Task: estimate the r2SCAN result for monoclinic Ti3NbN (C2/m).
Answer: PDOS(EF) of titanium 3d orbitals per eV per atom of Ti 1.05, PDOS(EF) of niobium 4d orbitals per eV per atom of Nb 1.04 and PDOS(EF) of nitrogen 2p orbitals per eV per atom of N 0.057

Task: estimate the r2SCAN+U result for orthorhombic CuMgRhO4 (Imma).
Answer: PDOS(EF) of copper 3d orbitals per eV per atom of Cu 0.089, PDOS(EF) of rhodium 4d orbitals per eV per atom of Rh 0.90 and PDOS(EF) of oxygen 2p orbitals per eV per atom of O 0.20

Q: What does r2SCAN give for i-MAX Sc2W4Al3C3?
A: The PDOS(EF) of scandium 3d orbitals per eV per atom of Sc is 0.54, the PDOS(EF) of tungsten 5d orbitals per eV per atom of W is 0.93, the PDOS(EF) of aluminum 3p orbitals per eV per atom of Al is 0.18 and the PDOS(EF) of carbon 2p orbitals per eV per atom of C is 0.11.

Q: What does r2SCAN give for tetragonal Ca2MgSn2 (P4/mbm)?
A: The PDOS(EF) of calcium 3d orbitals per eV per atom of Ca is 0.33, the PDOS(EF) of tin 5s orbitals per eV per atom of Sn is 0.015 and the PDOS(EF) of tin 5p orbitals per eV per atom of Sn is 0.36.

Task: estimate the r2SCAN result for orthorhombic Ba2PdCuAl4 (Amm2).
Answer: PDOS(EF) of barium 5d orbitals per eV per atom of Ba 0.62, PDOS(EF) of palladium 4d orbitals per eV per atom of Pd 0.18, PDOS(EF) of copper 3d orbitals per eV per atom of Cu 0.095 and PDOS(EF) of aluminum 3p orbitals per eV per atom of Al 0.46

Task: estimate the r2SCAN result for orthorhombic Ba3CaZn3 (Cmcm).
Answer: PDOS(EF) of barium 5d orbitals per eV per atom of Ba 1.21, PDOS(EF) of calcium 3d orbitals per eV per atom of Ca 0.63 and PDOS(EF) of zinc 3d orbitals per eV per atom of Zn 0.004

Q: What does r2SCAN give for hexagonal SrPdP (P-6m2)?
A: The PDOS(EF) of strontium 4d orbitals per eV per atom of Sr is 0.20, the PDOS(EF) of palladium 4d orbitals per eV per atom of Pd is 0.36 and the PDOS(EF) of phosphorus 3p orbitals per eV per atom of P is 0.55.

Q: What does r2SCAN give for cubic K3Ag4F12 (Im-3)?
A: The PDOS(EF) of silver 4d orbitals per eV per atom of Ag is 0.73 and the PDOS(EF) of fluorine 2p orbitals per eV per atom of F is 0.18.

Task: estimate the r2SCAN result for trigonal Mg3NbCo8 (P3m1).
Answer: PDOS(EF) of niobium 4d orbitals per eV per atom of Nb 1.08 and PDOS(EF) of cobalt 3d orbitals per eV per atom of Co 0.98

Q: What does r2SCAN give for SrV4S7 (P21/c)?
A: The PDOS(EF) of strontium 4d orbitals per eV per atom of Sr is 0.032, the PDOS(EF) of vanadium 3d orbitals per eV per atom of V is 0.56 and the PDOS(EF) of sulfur 3p orbitals per eV per atom of S is 0.11.

Q: What does r2SCAN give for Y3CoAl3Si2 (P-62m)?
A: The PDOS(EF) of yttrium 4d orbitals per eV per atom of Y is 0.39, the PDOS(EF) of cobalt 3d orbitals per eV per atom of Co is 0.49, the PDOS(EF) of aluminum 3p orbitals per eV per atom of Al is 0.13 and the PDOS(EF) of silicon 3p orbitals per eV per atom of Si is 0.076.

Task: estimate the r2SCAN result for La2GaSi3 (Pmm2).
Answer: PDOS(EF) of lanthanum 5d orbitals per eV per atom of La 0.53, PDOS(EF) of lanthanum 4f orbitals per eV per atom of La 0.21, PDOS(EF) of gallium 4s orbitals per eV per atom of Ga 0.12, PDOS(EF) of gallium 4p orbitals per eV per atom of Ga 0.27 and PDOS(EF) of silicon 3p orbitals per eV per atom of Si 0.29

Q: What does r2SCAN give for tetragonal EuIr2Ge2 (I4/mmm)?
A: The PDOS(EF) of europium 5d orbitals per eV per atom of Eu is 0.32, the PDOS(EF) of europium 4f orbitals per eV per atom of Eu is 0.98, the PDOS(EF) of iridium 5d orbitals per eV per atom of Ir is 0.26, the PDOS(EF) of germanium 4s orbitals per eV per atom of Ge is 0.027 and the PDOS(EF) of germanium 4p orbitals per eV per atom of Ge is 0.15.

Task: estimate the r2SCAN result for monoclinic MnPdCu4 (C2/m).
Answer: PDOS(EF) of manganese 3d orbitals per eV per atom of Mn 0.30, PDOS(EF) of palladium 4d orbitals per eV per atom of Pd 0.18 and PDOS(EF) of copper 3d orbitals per eV per atom of Cu 0.094

Task: estimate the r2SCAN result for tetragonal TbTi2Ga4 (I4/mmm).
Answer: PDOS(EF) of terbium 5d orbitals per eV per atom of Tb 0.45, PDOS(EF) of titanium 3d orbitals per eV per atom of Ti 1.06, PDOS(EF) of gallium 4s orbitals per eV per atom of Ga 0.019 and PDOS(EF) of gallium 4p orbitals per eV per atom of Ga 0.20

Task: estimate the r2SCAN result for monoclinic Ti2Nb4Zn3C3 (C2/c).
Answer: PDOS(EF) of titanium 3d orbitals per eV per atom of Ti 1.08, PDOS(EF) of niobium 4d orbitals per eV per atom of Nb 0.84, PDOS(EF) of zinc 3d orbitals per eV per atom of Zn 0.025 and PDOS(EF) of carbon 2p orbitals per eV per atom of C 0.066

Q: What does r2SCAN give for tetragonal Mn2Co5GeB2 (P4/mbm)?
A: The PDOS(EF) of manganese 3d orbitals per eV per atom of Mn is 0.31, the PDOS(EF) of cobalt 3d orbitals per eV per atom of Co is 0.60, the PDOS(EF) of germanium 4s orbitals per eV per atom of Ge is 0.020, the PDOS(EF) of germanium 4p orbitals per eV per atom of Ge is 0.20 and the PDOS(EF) of boron 2p orbitals per eV per atom of B is 0.13.

Q: What does r2SCAN give for tetragonal Ca2IrPt3Ga4 (P-4m2)?
A: The PDOS(EF) of calcium 3d orbitals per eV per atom of Ca is 0.28, the PDOS(EF) of iridium 5d orbitals per eV per atom of Ir is 0.28, the PDOS(EF) of platinum 5d orbitals per eV per atom of Pt is 0.19, the PDOS(EF) of gallium 4s orbitals per eV per atom of Ga is 0.067 and the PDOS(EF) of gallium 4p orbitals per eV per atom of Ga is 0.36.

Q: What does r2SCAN give for Ni2PdPt (Pmmm)?
A: The PDOS(EF) of nickel 3d orbitals per eV per atom of Ni is 1.62, the PDOS(EF) of palladium 4d orbitals per eV per atom of Pd is 0.62 and the PDOS(EF) of platinum 5d orbitals per eV per atom of Pt is 0.57.

Task: estimate the r2SCAN result for Pt4Sb (Imma).
Answer: PDOS(EF) of platinum 5d orbitals per eV per atom of Pt 0.48, PDOS(EF) of antimony 5s orbitals per eV per atom of Sb 0.053 and PDOS(EF) of antimony 5p orbitals per eV per atom of Sb 0.21

Task: estimate the r2SCAN result for monoclinic CaMgCd4 (C2/m).
Answer: PDOS(EF) of calcium 3d orbitals per eV per atom of Ca 0.70 and PDOS(EF) of cadmium 4d orbitals per eV per atom of Cd 0.006

Task: estimate the r2SCAN result for LaZr4S8 (R-3m).
Answer: PDOS(EF) of lanthanum 5d orbitals per eV per atom of La 0.27, PDOS(EF) of lanthanum 4f orbitals per eV per atom of La 0.13, PDOS(EF) of zirconium 4d orbitals per eV per atom of Zr 0.67 and PDOS(EF) of sulfur 3p orbitals per eV per atom of S 0.081

Q: What does r2SCAN give for rhombohedral Sc2Fe3Ga (R-3m)?
A: The PDOS(EF) of scandium 3d orbitals per eV per atom of Sc is 0.47, the PDOS(EF) of iron 3d orbitals per eV per atom of Fe is 0.60, the PDOS(EF) of gallium 4s orbitals per eV per atom of Ga is 0.051 and the PDOS(EF) of gallium 4p orbitals per eV per atom of Ga is 0.22.

Q: What does r2SCAN give for Mo12Ge3Si (Pmmm)?
A: The PDOS(EF) of molybdenum 4d orbitals per eV per atom of Mo is 0.56, the PDOS(EF) of germanium 4s orbitals per eV per atom of Ge is 0.009, the PDOS(EF) of germanium 4p orbitals per eV per atom of Ge is 0.11 and the PDOS(EF) of silicon 3p orbitals per eV per atom of Si is 0.11.

Q: What does r2SCAN give for Zr3NiN (Cmcm)?
A: The PDOS(EF) of zirconium 4d orbitals per eV per atom of Zr is 0.54, the PDOS(EF) of nickel 3d orbitals per eV per atom of Ni is 0.39 and the PDOS(EF) of nitrogen 2p orbitals per eV per atom of N is 0.052.

Task: estimate the r2SCAN result for tetragonal BaPd2Ge2 (P4/nmm).
Answer: PDOS(EF) of barium 5d orbitals per eV per atom of Ba 0.49, PDOS(EF) of palladium 4d orbitals per eV per atom of Pd 0.29, PDOS(EF) of germanium 4s orbitals per eV per atom of Ge 0.043 and PDOS(EF) of germanium 4p orbitals per eV per atom of Ge 0.63

Q: What does r2SCAN give for monoclinic Ba4SrAu3 (Cc)?
A: The PDOS(EF) of barium 5d orbitals per eV per atom of Ba is 0.69, the PDOS(EF) of strontium 4d orbitals per eV per atom of Sr is 0.54 and the PDOS(EF) of gold 5d orbitals per eV per atom of Au is 0.020.

Task: estimate the r2SCAN result for monoclinic Am5CmN6 (C2/m).
Answer: PDOS(EF) of americium 6d orbitals per eV per atom of Am 0.18, PDOS(EF) of americium 5f orbitals per eV per atom of Am 1.55, Cm 6d PDOS at EF (states/eV/Cm atom) 0.19, Cm 5f PDOS at EF (states/eV/Cm atom) 0.051 and PDOS(EF) of nitrogen 2p orbitals per eV per atom of N 0.15

Task: estimate the r2SCAN result for rhombohedral Ba2PdAl2 (R-3m).
Answer: PDOS(EF) of barium 5d orbitals per eV per atom of Ba 0.88, PDOS(EF) of palladium 4d orbitals per eV per atom of Pd 0.16 and PDOS(EF) of aluminum 3p orbitals per eV per atom of Al 0.34

Task: estimate the r2SCAN result for hexagonal Nb4AlSnC2 (P-6m2).
Answer: PDOS(EF) of niobium 4d orbitals per eV per atom of Nb 0.70, PDOS(EF) of aluminum 3p orbitals per eV per atom of Al 0.13, PDOS(EF) of tin 5s orbitals per eV per atom of Sn 0.13, PDOS(EF) of tin 5p orbitals per eV per atom of Sn 0.20 and PDOS(EF) of carbon 2p orbitals per eV per atom of C 0.097

Q: What does r2SCAN give for orthorhombic Sc2GaB2 (Cmmm)?
A: The PDOS(EF) of scandium 3d orbitals per eV per atom of Sc is 0.45, the PDOS(EF) of gallium 4s orbitals per eV per atom of Ga is 0.008, the PDOS(EF) of gallium 4p orbitals per eV per atom of Ga is 0.17 and the PDOS(EF) of boron 2p orbitals per eV per atom of B is 0.13.

Task: estimate the r2SCAN result for cubic HfFe4Sb (F-43m).
Answer: PDOS(EF) of hafnium 5d orbitals per eV per atom of Hf 0.13, PDOS(EF) of iron 3d orbitals per eV per atom of Fe 0.25, PDOS(EF) of antimony 5s orbitals per eV per atom of Sb 0.001 and PDOS(EF) of antimony 5p orbitals per eV per atom of Sb 0.019